1. InGa2Sn (space group P4/mmm): r2SCAN magnitude of CQ(Ga) 7.20 MHz, highest pure quadrupole resonance frequency of gallium 3.68 MHz, tin electric field gradient (Vzz) -3.05 ×10²¹ V/m², EFG asymmetry parameter η at the Sn site 0.00
2. tetragonal InOY3 (space group I4/mmm): r2SCAN magnitude of CQ(O) 2.07 MHz, highest pure quadrupole resonance frequency of oxygen 0.621 MHz
3. trigonal AsCaO6V (space group P-31c): r2SCAN magnitude of CQ(V) 1.98 MHz, highest pure quadrupole resonance frequency of vanadium 0.424 MHz, arsenic electric field gradient (Vzz) -0.27 ×10²¹ V/m², EFG asymmetry parameter η at the As site 0.00, magnitude of CQ(As) 2.00 MHz, highest pure quadrupole resonance frequency of arsenic 0.999 MHz
4. cubic GeS4Se4V4 (space group F-43m): r2SCAN magnitude of CQ(V) 2.67 MHz, highest pure quadrupole resonance frequency of vanadium 0.564 MHz, selenium electric field gradient (Vzz) 31.2 ×10²¹ V/m², EFG asymmetry parameter η at the Se site 0.00, sulfur electric field gradient (Vzz) -3.08 ×10²¹ V/m², EFG asymmetry parameter η at the S site 0.08
5. Hf3TiN (space group C2/m): r2SCAN magnitude of CQ(N) 0.224 MHz, highest pure quadrupole resonance frequency of nitrogen 0.189 MHz
6. monoclinic F6Sr2Zn (space group P2_1/c): r2SCAN magnitude of CQ(Zn) 8.05 MHz, highest pure quadrupole resonance frequency of zinc 2.15 MHz
7. monoclinic CrCuS4Zr (space group Cm): r2SCAN magnitude of CQ(Cr) 7.50 MHz, highest pure quadrupole resonance frequency of chromium 3.81 MHz, zirconium electric field gradient (Vzz) 3.38 ×10²¹ V/m², EFG asymmetry parameter η at the Zr site 0.67, magnitude of CQ(Zr) 14.4 MHz, highest pure quadrupole resonance frequency of zirconium 4.02 MHz
8. Rb2NaEuF6 (space group I4/m): r2SCAN magnitude of CQ(Na) 0.134 MHz, highest pure quadrupole resonance frequency of sodium 0.069 MHz
9. triclinic C12H7BrCl2O3S (space group P-1): r2SCAN+rVV10 magnitude of CQ(Br) 560 MHz, highest pure quadrupole resonance frequency of bromine 281 MHz
10. tetragonal AlH8N4Rb (space group P4/n): r2SCAN+rVV10 magnitude of CQ(Al) 2.74 MHz, highest pure quadrupole resonance frequency of aluminum 0.823 MHz, nitrogen electric field gradient (Vzz) -6.73 ×10²¹ V/m², EFG asymmetry parameter η at the N site 0.74, magnitude of CQ(N) 3.32 MHz, highest pure quadrupole resonance frequency of nitrogen 3.10 MHz
11. tetragonal CaLa2O2 (space group I4/mmm): r2SCAN+rVV10 magnitude of CQ(La) 21.2 MHz, highest pure quadrupole resonance frequency of lanthanum 4.54 MHz, oxygen electric field gradient (Vzz) 0.35 ×10²¹ V/m², EFG asymmetry parameter η at the O site 0.00, magnitude of CQ(O) 0.216 MHz, highest pure quadrupole resonance frequency of oxygen 0.065 MHz
12. BaSrIr2Si2 (space group P4mm): r2SCAN+rVV10 magnitude of CQ(Sr) 30.5 MHz, highest pure quadrupole resonance frequency of strontium 5.09 MHz